We ran rVV10 on MnWO4 in P2/c (remark: in its own antiferromagnetic order) and found that its total spin moment is 0.00 μB per formula unit.

When GaAlGe2Te2 in #164 is calculated with r2SCAN, the magnetic moment per formula unit is 0.00 μB.

We ran r2SCAN+U+rVV10 on BaVHO2 in #123 and found that its total spin moment is 0.00 μB/formula unit.

When the Y-Fe compound YFe5 in #216 is calculated with r2SCAN, the magnetic moment per formula unit is 12.21 μB.

When HfMoO4 in C2/m is calculated with r2SCAN, the total magnetic moment is 0.00 μB/formula unit.

When FePtRhGe in F-43m is calculated with PBEsol+SOC (remark: another spin order may be lower), the total spin moment is 3.14 μB/formula unit.

When the Co-Pd-Pt-Ni compound Co4PdPt5Ni2 in #1 is calculated with r2SCAN (remark: another spin order may be lower), the magnetic moment per formula unit is 11.57 μB.

We ran r2SCAN on CdAl4As4S in R3m and found that its net moment per formula unit is 0.00 μB.